Simulation summary

PBEsol+DMFT predicts that CoAg2Al2 (R3m) has a linear specific heat coefficient γ of 15.570 mJ/(mol K²).